Simulation summary

| Crystal | Space group | System | Method | Result |
|---|---|---|---|---|
| Mn2PtS6 | C2/m | at 600 K | r2SCAN+rVV10 | median speed (heat carriers along the worst direction) 1.5 km/s; median lifetime (heat carriers along the worst direction) 32 ps |
| La8O8Te3Se | P4/mmm | at 300 K | DFT (r2SCAN) | median speed (heat carriers along the best direction) 1.7 km/s; median lifetime (heat carriers along the best direction) 6.7 ps |
| La$_{2}$CuZnAs$_{2}$O$_{2}$ | P-4m2 | at 300 K | DFT (r2SCAN) | median speed (heat carriers along the worst direction) 1.6 km/s; median lifetime (heat carriers along the worst direction) 23 ps |
| AgCrO$_{2}$F$_{2}$ | P2$_{1}$/m | at 300 K | r2SCAN+U | median speed (heat carriers along the best direction) 2.0 km/s; median lifetime (heat carriers along the best direction) 0.82 ps |
| Ba3In2P4 | Pnnm | at 300 K | r2SCAN+rVV10 | median speed (heat carriers along the best direction) 1.6 km/s; median lifetime (heat carriers along the best direction) 18 ps |
| EuAl2S4 | Cccm | at 600 K | DFT (r2SCAN) | median speed (heat carriers along the best direction) 2.9 km/s; median lifetime (heat carriers along the best direction) 2.0 ps |
| Nb$_{2}$NiSe$_{2}$S$_{4}$ | C2/m | at 600 K | r2SCAN+rVV10 | median speed (heat carriers along the best direction) 2.8 km/s; median lifetime (heat carriers along the best direction) 9.0 ps |
| SbSiTe3 | R-3 | at T = 300 K | r2SCAN+rVV10 | median speed (heat carriers along the best direction) 1.3 km/s; median lifetime (heat carriers along the best direction) 19 ps |
| ramsdellite manganese dioxide | - | at 600 K | r2SCAN+U | median speed (heat carriers along the best direction) 3.8 km/s; median lifetime (heat carriers along the best direction) 5.6 ps |
| ZrSnSe4 | Imm2 | at 600 K | r2SCAN+rVV10 | median speed (heat carriers along the best direction) 1.9 km/s; median lifetime (heat carriers along the best direction) 5.9 ps |
| NASICON-type TlTi$_{2}$(PO$_{4}$)$_{3}$ | - | at 300 K | DFT (r2SCAN) | median speed (heat carriers) 2.3 km/s |
| PbYCuS3 | Pnma | at 300 K | DFT (r2SCAN) | median speed (heat carriers along the worst direction) 1.2 km/s; median lifetime (heat carriers along the worst direction) 8.3 ps |
| titanium(IV) sulfite | P2$_{1}$/c | at 300 K | r2SCAN+U | median speed (heat carriers along the worst direction) 1.3 km/s |
| MgGa$_{4}$O$_{7}$ | C2/c | at 300 K | DFT (r2SCAN) | median speed (heat carriers along the best direction) 2.5 km/s; median lifetime (heat carriers along the best direction) 10 ps |
| HoAsS | Pnma | at 600 K | DFT (r2SCAN) | median speed (heat carriers along the worst direction) 2.0 km/s; median lifetime (heat carriers along the worst direction) 9.9 ps |
| MgCdO2 | Cm | at 600 K | DFT (r2SCAN) | median speed (heat carriers along the worst direction) 2.1 km/s; median lifetime (heat carriers along the worst direction) 17 ps |